Computed values

cubic NiHf2 [Fm-3m]; r2SCAN; cell volume (12 atoms): 236.9 Å³
cubic Al3GaP4 [P-43m]; PBE+D3(BJ); cell volume: 162.6 Å³; number of formula units Z: 1
NaPtPb [Pnma]; r2SCAN; conventional cell volume (Z = 4): 276.4 Å³
skutterudite CoAs3 [Im-3]; PBE; volume of the unit cell (Z = 8): 565.1 Å³
Co5NiIn2 [I4/mmm]; SevenNet-0 (machine-learned potential); volume of the unit cell: 210.2 Å³; number of atoms in the cell: 16
cubic Co2FeGa [Fm-3m]; PBE; unit cell volume (16 atoms): 187.4 Å³
rhombohedral SrNiZnGa [R3m]; HSE06; cell volume V (hexagonal axes): 259.7 Å³; number of formula units Z: 3; volume per atom: 21.64 Å³
tetragonal Ta3B2 [P4/mbm]; OFR2; cell volume V: 124.9 Å³; number of atoms in the cell: 10; volume per atom: 12.49 Å³
9R-BaRuO3 [R-3m]; r2SCAN; volume of the unit cell (hexagonal axes, 45 atoms): 621.5 Å³
cubic Ti5SiN8 [F-43m]; r2SCAN; conventional cell volume: 582.9 Å³; number of atoms in the cell: 56
monoclinic SiGe5N8 [Cc]; r2SCAN; volume of the conventional unit cell: 673.2 Å³; number of formula units Z: 4; volume per atom: 12.02 Å³
hexagonal Ti3Cu4Ge2 [P-62m]; HSE12s; unit-cell volume (9 atoms): 127.1 Å³
monoclinic VReSn2As2 [P2_1/m]; r2SCAN; unit cell volume (Z = 2): 219.8 Å³
orthorhombic Nb3B4 [Immm]; r2SCAN-L; cell volume V: 146.6 Å³; number of formula units Z: 2; volume per atom: 10.47 Å³
N [Immm]; HSE06+D3; unit-cell volume (4 atoms): 85.32 Å³
half-Heusler YPdBi [F-43m]; r2SCAN; unit cell volume (Z = 4): 298.9 Å³
cubic LiAg3 [Pm-3m]; PBE; unit-cell volume (4 atoms): 68.16 Å³
CuPt-ordered InGaSb2 [R3m]; PBE+D3(BJ); volume of the conventional unit cell (hexagonal axes, 12 atoms): 386.6 Å³
orthorhombic V3GeC [Cmcm]; r2SCAN+rVV10; unit cell volume (20 atoms): 236.2 Å³
SrZn2O3 [Cmc21]; HSEsol; conventional cell volume: 331.9 Å³; number of atoms in the cell: 24
tetragonal Cd2SSe [I4_1/amd]; PBEsol; unit-cell volume (16 atoms): 335.6 Å³; volume per atom: 20.97 Å³
triclinic Sb8Se3S9 [P-1]; HSE06+D3; cell volume V: 943.2 Å³; number of formula units Z: 2
monoclinic Al5Ga3Sb4As4 [Cm]; PBEsol; unit-cell volume (32 atoms): 842.2 Å³
IrSbS [Pca21]; r2SCAN; cell volume: 224.3 Å³; number of atoms in the cell: 12
tetragonal LiAlTe2 [I-42d]; r2SCAN; unit cell volume: 482.7 Å³; number of atoms in the cell: 16
orthorhombic BaBi2O4 [Cmcm]; MACE-MPA-0 (machine-learned potential); volume of the unit cell (28 atoms): 502.8 Å³; volume per atom: 17.96 Å³
cubic Sr7CaZr8O24 [Pm-3m]; rigid-ion Morse (force field); volume of the unit cell: 573.5 Å³; number of atoms in the cell: 40
Sr2PtIn3Ga4 [P-4m2]; optB88-vdW; unit-cell volume: 243.9 Å³; number of formula units Z: 1
WMoB4 [P-3m1]; MACE-MPA-0 (machine-learned potential); conventional cell volume: 223.1 Å³; number of formula units Z: 4
monoclinic Cs4AuCuAs2 [C2/m]; PET-MAD-S 1.6 (machine-learned potential); unit cell volume (16 atoms): 576.1 Å³
NiGaZn2 [P4/mmm]; PET-OMat-S (machine-learned potential); volume of the unit cell: 57.95 Å³; number of atoms in the cell: 4
Rb2AuSbI6 [P4/mmm]; PBEsol; unit cell volume: 410.2 Å³; number of formula units Z: 1; volume per atom: 41.02 Å³